First-principles data

At the r²SCAN+rVV10 level, triclinic C9H7BrCuN3O2 (P-1, triclinic) shows a shear modulus of 9.3 GPa, a Young's modulus of 24.6 GPa, a Poisson ratio of 0.32, a density of 2.36 g/cm³, a hydrostatic bulk modulus of 16.3 GPa and a universal anisotropy index of 12.